Calculated properties

When F5GaTl2 (No. 63) is calculated with DFT (r2SCAN), the effective electron mass in the b direction is 0.58 m0, the electron effective mass along [100] is 0.82 m0 and the electron effective mass along c is 1.2 m0. When Ni in an interstitial position in amorphous O0.6In0.4 is calculated with hybrid DFT (HSE06) (remark: this method failed its lab check; a learned potential made the glass), the standard deviation of the (+3/+2) charge transition level above the VBM across sites is 0.21 eV.